compound, symmetry, theory, calculated energy band gap [eV]
MnCu3Zn6, P21/m, DFT-r2SCAN, 0.0
C9H14N4O4, P21, DFT-HSE06, 4.6